r2SCAN+rVV10 shifted to the HSE06 gap run on Rb3KCe2Se6 [C2/m] finished: calculated E_onset − E_g = 0.35 eV, direct-transition absorption onset at α = 10 × 10⁴ cm⁻¹ = 2.32 eV, direct absorption coefficient at 589 nm = 4.3 per μm, limiting efficiency of a 0.5-micrometre-thick solar cell based on the direct absorption spectrum = 19.8 %
HSE06 run on cubic cobalt zirconium bromide (CoZr6Br15) [Im-3m] finished: calculated minimum direct band gap = 1.69 eV, calculated E_g^SOC = 1.66 eV
r2SCAN+rVV10 run on monoclinic potassium beryllium chloride (K2BeCl4) [P21/m] finished: principal component of the electric field gradient at the beryllium site = 0.072 ×10²¹ V/m², EFG asymmetry (Be) = 0.38, absolute value of the nuclear quadrupole coupling constant of beryllium = 0.092 MHz, highest zero-field quadrupole resonance frequency of the Be nuclei = 0.047 MHz
HSE06 run on rock-salt SrS [Fm-3m], Y on Sr's site (remark: further charges may be stable) finished: (+1/0) donor level above the valence band = 3.39 eV, (+1/0) donor level below the conduction band = 0.05 eV
r2SCAN run on orthorhombic boric oxide [Pbcn] finished: calculated minimum direct band gap = 9.56 eV
r2SCAN run on orthorhombic hafnium zirconium tin nitride (Hf2ZrSnN) [Cmcm] (remark: metallic, and in good metals electrons carry most of the heat) finished: K/G = 2.44, longitudinal sound velocity = 4.69 km/s, transverse speed of sound = 2.41 km/s, mean acoustic wave velocity = 2.70 km/s, θ_D = 308 K, theoretical minimum κ_L = 0.78 W/(m·K)
r2SCAN run on HfTiAl2 [P4/mmm] finished: distance between the nearest titanium and aluminum atoms = 2.84 angstrom, shortest Hf–Hf distance = 2.91 angstrom
r2SCAN run on orthorhombic Mg5Rh2 intermetallic [Ibam] finished: reflectivity (450 nm) = 55 %, reflectivity (550 nm) = 67 %, reflectivity (633 nm) = 68 %, reflectivity (650 nm) = 68 %
r2SCAN+rVV10 with HSE06 band edges run on As2Se3 [C2/m], P on Se's site, site 4i at 0.27 0 0.33, in the growth that favours it most finished: E_form (E_F at midgap) = 0.62 eV
r2SCAN+rVV10 run on tetragonal ZrTl2I5Cl [I4mm] finished: formation enthalpy = -1.04 eV atom⁻¹
r2SCAN run on trigonal CaAgAu2Zn2 intermetallic [P-3m1] finished: bare intraband plasma frequency ħω_p = 6.24 eV, smallest eigenvalue of the unscreened plasma frequency tensor = 4.78 eV, lowest plasmon energy ħω_pl = 3.30 eV, transparency window width above the plasmon energy = 0.00 eV, −Re(ε)/Im(ε) at a wavelength of 633 nm = 0.71, opaque-surface solar absorptance α_sol = 25 %
r2SCAN + spin-orbit coupling run on cubic Co7Pt intermetallic [Fm-3m] finished: orbital moment per Pt atom (M ∥ a) = 0.071 μB
r2SCAN+rVV10 run on monoclinic PuTl2GeTe4 [P2/m] finished: calculated bandgap = 0.00 eV
r2SCAN with HSE06 band edges run on hexagonal indium aluminum oxide (InAlO3) [P63/mmc], O monovacancy, Wyckoff position 4f (1/3, 2/3, 0.09), most favorable growth conditions for the defect (remark: further charges may be stable) finished: E_form (E_F at midgap) = 0.73 eV
r2SCAN+rVV10 run on orthorhombic BaSr2Ni intermetallic [Cmcm] finished: principal component of the electric field gradient at the barium site = -3.37 ×10²¹ V/m², EFG asymmetry (Ba) = 0.19, absolute value of the nuclear quadrupole coupling constant of barium = 19.2 MHz, highest zero-field quadrupole resonance frequency of the Ba nuclei = 9.67 MHz, principal component of the electric field gradient at the strontium site = 1.94 ×10²¹ V/m², EFG asymmetry (Sr) = 0.00
HSE06 run on cubic yttrium(III) oxide, H–vacancy defect pair (H(i)–V(Y)) (remark: the host may rearrange around v_Y–H_i(+2); shallow levels aren't counted) finished: max. stable charge state = 2 e
r2SCAN run on LaY7O12 [I212121] finished: one-dimensional rms displacement of La atoms at 298 K = 0.066 angstrom, one-dimensional rms displacement of Y atoms at 298 K = 0.064 angstrom, one-dimensional rms displacement of O atoms at 298 K = 0.077 angstrom
r2SCAN run on hexagonal lanthanum palladium germanide (LaPd3Ge2) [P63/mmc] finished: absolute value of the nuclear quadrupole coupling constant of germanium = 9.51 MHz, highest zero-field quadrupole resonance frequency of the Ge nuclei = 1.58 MHz
r2SCAN run on tetragonal Mn2AlIn intermetallic [P4/mmm] finished: a = 2.875 angstrom, unit-cell edge length c = 3.905 angstrom, ρ = 6.473 g/cm^3, average distance from each atom to its closest neighbor = 2.819 angstrom, average distance from Al to its 12 nearest neighbors = 2.838 angstrom, average distance from In to its 12 nearest neighbors = 2.838 angstrom
r2SCAN run on rhombohedral copper manganese titanium sulfide (Cu2Mn3TiS8) [R-3m] finished: ħω_p = 1.77 eV, √⟨v_F²⟩ = 2.26 ×10⁵ m/s, λ × ρ_0 = 39.3 ×10⁻¹⁶ Ω m², ω_p,min = 1.66 eV, Drude plasma energy (maximum over directions) = 1.97 eV, ρλ along the most favorable axis = 30.9 ×10⁻¹⁶ Ω m²
r2SCAN with HSE06 band edges run on tetragonal strontium gallium tantalate [I4/m], O-site N, atomic position 4e: 0, 0, 0.25 (remark: further charges may be stable) finished: spectral width of the emission at T = 300 K (e⁻ capture, initial q = 0) = 0.72 eV
r2SCAN run on rhombohedral cadmium zinc tin oxide (CdZn3SnO6) [R3m] finished: a = 3.382 angstrom, unit-cell edge length c = 41.86 angstrom
HSE06 run on orthorhombic CrCl2F [Immm] finished: calculated electronic band gap of a single layer = 3.87 eV
r2SCAN run on monoclinic Nb2Ta4C3P3 [C2/c] finished: Fermi-level DOS including spin-orbit effects = 0.31 per eV per atom, cohesive energy per atom with spin-orbit coupling (SOC) = 7.17 eV atom⁻¹